Compound	Space group	Case	Functional	Result
Ti2CoNi2Si4	P-3m1	-	HSE06	ΔEf -0.5 eV atom⁻¹
CrPO4	Pnma	-	r2SCAN+U	shear modulus G 85.2 GPa; E 210 GPa; ν 0.23; density 3.86 g/cc; K 126 GPa; universal anisotropy 0.40
TiNbO4	Cmmm	-	PBEsol	cell volume per atom 11 Å³/atom
Hf6VIr5	Cmmm	-	r2SCAN	magnitude of the V spin magnetic moment with spin-orbit coupling 0.38 μB
Li2Sr2AsP	P-6m2	-	r2SCAN	cell volume per atom 23 Å³/atom
Ag2ZnMnO4	P2/m	-	GW (G₀W₀@r2SCAN)	calculated Eg (direct) 1.98 eV; calculated band gap including spin-orbit coupling 1.59 eV; QP renormalization factor Z_VBM 0.72; CBM quasiparticle weight Z 0.72
Ta2Co2Rh	P4/mbm	-	r2SCAN	color coordinate L* 77; a* value 3; b* value 0.00; C* (CIELAB color) 3
Pu2F5	Ibam	-	r2SCAN	N(EF) with SOC 1.24 per eV per atom
Sr3CaTi4O12	C2	hole-type charge carriers	r2SCAN+SOC	Seebeck coefficient (1e+18 cm⁻³ doping, 900 K) 845 μV K⁻¹; Seebeck coefficient (1e+19 cm⁻³ doping, 900 K) 646 μV K⁻¹; Seebeck coefficient (1e+20 cm⁻³ doping, 900 K) 448 μV K⁻¹; Seebeck coefficient (1e+21 cm⁻³ doping, 900 K) 251 μV K⁻¹
Co5Pd	P-3m1	(10-10) face, 4.4 Å film	PBEsol	work function Φ 4.8 eV
LaPd2Au3	P6/mmm	-	r2SCAN	11 component of the elastic stiffness tensor in Voigt notation 195 GPa; 12 component of the elastic stiffness tensor in Voigt notation 109 GPa; 13 component of the elastic stiffness tensor in Voigt notation 89.5 GPa; 33 component of the elastic stiffness tensor in Voigt notation 223 GPa; 44 component of the elastic stiffness tensor in Voigt notation 39.5 GPa
Al4PAs3	P-4m2	+2% biaxial strain in the (001) plane	HSE06	calculated minimum direct band gap 1.930 eV
CaHfN2	R-3m	-	r2SCANh	cell volume per atom 13 Å³/atom
GaAl3P4	P-43m	-	r2SCAN	energy above hull (E_hull) 3 meV atom⁻¹; cohesive energy 4.08 eV atom⁻¹; density 2.78 g/cc
AgAuSb4	P2/m	-	r2SCAN+rVV10	spectral reflectance R(λ) at 450 nm 84 %; spectral reflectance R(λ) at 550 nm 82 %; spectral reflectance R(λ) at 633 nm 81 %; spectral reflectance R(λ) at 650 nm 81 %
Li2Y5In9	P4/nmm	neutral Li vacancy, site 4f at 0.75 0.25 0.4, Li-rich	r2SCAN	energy of formation 0.8 eV
In2Al4As3P3	P3m1	-0.75% biaxial strain in the (0001) plane	r2SCAN	calculated minimum direct band gap 1.547 eV
Ba4PSe2Cl	P2/m	-	r2SCAN+rVV10 shifted to the HSE06 gap	calculated absorption onset relative to the band gap 0.16 eV; E_onset (direct absorption, α = 10/μm) 2.53 eV; direct absorption coefficient at 589 nm 7.4 per μm; theoretical maximum power conversion efficiency of a 0.5 μm thick solar cell from direct absorption 28.9 %
Ag2CdGeTe2Se2	C2	+1.5% biaxial strain in the (100) plane, other dimensions held	PET-OMAD-S (machine-learned potential)	lowest optical phonon frequency at Γ (imaginary shown as negative) 33.53 cm⁻¹
NaBe4Bi3	R-3m	-	SCAN+rVV10	density of states within about 0.2 eV of the Fermi energy 0.123 states/eV per atom
YCo2Al3	Cmcm	-	r2SCAN	average net Bader charge per Y atom 1.58 e; average net Bader charge per Co atom -2.63 e; average net Bader charge per Al atom 1.22 e
LaZr2Si4	Immm	-	r2SCAN	color coordinate L* 79; a* value 0.00; b* value 11; C* (CIELAB color) 11
Ta6Mo	R-3m	-	r2SCAN	shear modulus G 67.5 GPa; E 183 GPa; ν 0.36; density 15.9 g/cc; K 211 GPa; universal anisotropy 0.01
Sc5S6	C2/m	(001) surface, ending in half a plane of Sc over 3 S	r2SCAN	surface energy γ 1.2 J/m^2
YScS3	Pnma	(121) face, outermost layer S, subsurface 2 S	r2SCAN	calculated surface band gap 1.98 eV
YSc5Al4	P4/mmm	-	r2SCAN	magnetic polarization J 0.040 T; degree of spin polarisation at the Fermi energy 25 %
LaNi2In	Pmma	-	r2SCAN	DOS at EF 0.51 per eV per atom
GdScS3	Pnma	at 600 K	r2SCAN	median mean free path Λ of thermal energy carriers 5.0 nm; median vg of heat-carrying phonons 2.1 km/s; median lifetime of the phonons responsible for heat conduction 2.6 ps
Bi2FeTiO6	P1	-	r2SCAN+U	ΔEf -2.0 eV atom⁻¹
Ba2InO3Br	P4/nmm	-	r2SCAN	density 6.06 g/cc; ΔE vs. competing phases -23 meV atom⁻¹; cohesive energy 4.81 eV atom⁻¹
Ba2NiTeO6	Fm-3m	-	r2SCAN+U	magnitude of the Ni quadrupole coupling constant 0.472 MHz; position of the highest-frequency peak in the nickel NQR spectrum 0.236 MHz; EFG tensor eigenvalue Vzz for Te 0.136 ×10²¹ V/m²; quadrupole asymmetry parameter for tellurium 0.00; EFG tensor eigenvalue Vzz for O 13.5 ×10²¹ V/m²; quadrupole asymmetry parameter for oxygen 0.00
MgZnS2	Pna2_1	-	the study of doping limits (r2SCAN+rVV10, against HSE06's band edges)	p-type pinning energy relative to the VBM 0.09 eV; n-type doping limit below the conduction band minimum 0.36 eV